Simulation summary

Q: What does CAM-B3LYP give for La₂Zr₂O₅Te₂ in I4/mmm (at 6 GPa)?
A: The calculated minimum direct band gap is 4.176 eV.

Q: What does DFT (r2SCAN) give for BaPbSSe in R3m?
A: The calculated minimum direct band gap is 2.095 eV.

Task: estimate the DFT (LDA) result for Rb₂SrMgBi₂ in P4̄m2.
Answer: calculated minimum direct band gap 0.584 eV

Q: What does DFT (r2SCAN) give for Rb₂Hg₂TeSe in C2/m?
A: The calculated minimum direct band gap is 2.188 eV.